Simulation summary

At the hybrid DFT (HSE06) level, SrAg2GeS4 [I222] shows a calculated minimum direct band gap of 1.61 eV.

According to hybrid DFT (HSE06), MgAl2O4 spinel [Fd-3m] has a calculated minimum direct band gap of 7.25 eV.

According to hybrid DFT (HSE06), BeSiB2O6 [P1] has a calculated minimum direct band gap of 8.12 eV and a density ρ of 2.78 g/cm^3.

According to hybrid DFT (HSE06), the sodium calcium tantalum oxide Na2CaTa2O7 [I4/mmm] has a calculated minimum direct band gap of 4.13 eV, a density ρ of 5.90 g/cm^3 and a ΔE vs. competing phases of 44 meV/atom.